Calculated properties

Formula, Symmetry, Theory, Result, experiment
Mg₃Ga intermetallic, Pm-3m, PBEsol, min. optical phonon freq. at Γ (imag. as negative) 135.5 1/cm; average linear thermal expansion coefficient at 300 K 26.05 10⁻⁶/K; heat-capacity-weighted average of the mode Grüneisen parameters at 300 K 1.775; molar heat capacity at constant pressure and 300 K 99.28 J/(mol K); entropy S at T = 298.15 K 137.48 J/(mol K), -
scandium nickel boride (ScNiB₂), Pnma, "r2SCAN, harmonic", edge wavenumber ratio ν_high/ν_low for the first gap in the r2SCAN lattice vibration spectrum (1 in the absence of a gap) 1.44; vibrational zero-point energy at the r²SCAN level 75.3 meV/atom; DFT (r2SCAN) vibrational entropy at T = 298 K 65.6 J/(mol K), -
Ni₄Mg₃In₅ intermetallic, P-43m, PBEsol+DMFT, electronic specific heat coefficient Cel/T 22.02 mJ/(mol K²), -
La₃Cu₄Zn₇ intermetallic, C2/m, r²SCAN, energy above the convex hull 42 meV/atom; cohesive energy per atom 2.97 eV atom⁻¹; Fermi-level density of states 0.49 per eV per atom; γ_band 16.2 mJ/(mol K²); D_calc 7.32 g/cc, -
vanadium carbide (V₂C), P-3m1, PBEsol+DMFT, electronic specific heat coefficient Cel/T 3.111 mJ/(mol K²), "VC0.5 (alloy, orthorhombic, Pbcn): Sommerfeld coefficient 2.27 mJ/(mol K²)"
lanthanum nickel platinum silicide (La₂Ni₃PtSi₄), P-4m2, r²SCAN, energy above the convex hull 14 meV/atom; cohesive energy per atom 5.50 eV atom⁻¹; Fermi-level density of states 0.59 per eV per atom; γ_band 13.9 mJ/(mol K²); D_calc 7.64 g/cc; spin-orbit-corrected formation energy per atom -0.878 eV atom⁻¹, -
Au3VTe4, P-43m, r²SCAN, min. optical phonon freq. at Γ (imag. as negative) 33.41 1/cm; heat-capacity-weighted average of the mode Grüneisen parameters at 300 K 0.659; molar heat capacity at constant pressure and 300 K 193.92 J/(mol K); entropy S at T = 298.15 K 364.80 J/(mol K), -
Ba₂CdB₆O₁₂, R-3, r²SCAN, vibrational entropy at 50 K 36 J/(mol K); vibrational entropy at 100 K 116 J/(mol K); vibrational entropy at 200 K 256 J/(mol K); vibrational entropy at 298 K 370 J/(mol K); vibrational entropy at 600 K 630 J/(mol K); vibrational entropy at 1000 K 865 J/(mol K), -
La₃Pt₄In₇ intermetallic, C2/m, r²SCAN, energy above the convex hull 10 meV/atom; cohesive energy per atom 4.55 eV atom⁻¹; Fermi-level density of states 0.49 per eV per atom; γ_band 16.0 mJ/(mol K²); D_calc 10.24 g/cc; spin-orbit-corrected formation energy per atom -0.871 eV atom⁻¹, -
chromium molybdenum arsenide (CrMoAs₂), Pmc2₁, PBEsol+DMFT, electronic specific heat coefficient Cel/T 13.376 mJ/(mol K²), -
ScTiNi4Ga2, P-6m2, r²SCAN, energy above the convex hull 36 meV/atom; cohesive energy per atom 4.67 eV atom⁻¹; Fermi-level density of states 0.73 per eV per atom; γ_band 13.68 mJ/(mol K²); D_calc 7.11 g/cc, -
NbMn₄In intermetallic, F-43m, r²SCAN, energy above the convex hull 91 meV/atom; cohesive energy per atom 3.59 eV atom⁻¹; Fermi-level density of states 0.87 per eV per atom; γ_band 12.30 mJ/(mol K²); D_calc 8.01 g/cc, -
Y₂Ni₂Ag intermetallic, Cmmm, r²SCAN, energy above the convex hull 0.0 meV/atom; cohesive energy per atom 4.45 eV atom⁻¹; Fermi-level density of states 0.77 per eV per atom; γ_band 9.05 mJ/(mol K²); D_calc 6.87 g/cc, -
molybdenum antimonide (Mo₂Sb₃), R-3c, PBEsol+DMFT, electronic specific heat coefficient Cel/T 15.435 mJ/(mol K²), -
scandium zinc germanide (ScZn₂Ge), P4/mmm, "r2SCAN, harmonic, at constant volume", "constant-volume heat capacity at 298 K (r2SCAN, harmonic approximation) 94.4 J/(mol K)", -
Au₂CuIn intermetallic, Pmmn, r²SCAN, energy above the convex hull 50 meV/atom; cohesive energy per atom 3.40 eV atom⁻¹; Fermi-level density of states 0.33 per eV per atom; γ_band 3.08 mJ/(mol K²); D_calc 14.01 g/cc; spin-orbit-corrected formation energy per atom -0.124 eV atom⁻¹, -